{"formula": "W", "sg": "Im-3m", "xc": "DFT (PBE)", "unit cell volume (2 atoms) [Å³]": 32.20, "volume per atom [Å³]": 16.10}
{"formula": "monoclinic SnSi3", "sg": "C2/m, monoclinic", "xc": "DFT (PBEsol)", "unit cell volume [Å³]": 369.1, "number of atoms in the cell": 16}
{"formula": "aeschynite-type CaNb2O6", "xc": "DFT (r2SCAN)", "unit cell volume [Å³]": 446.8, "number of formula units Z": 4}
{"formula": "tetragonal Sb3Se3O2", "sg": "I4/mmm, tetragonal", "xc": "rev-vdW-DF2", "volume of the unit cell [Å³]": 680.1, "number of atoms in the cell": 32}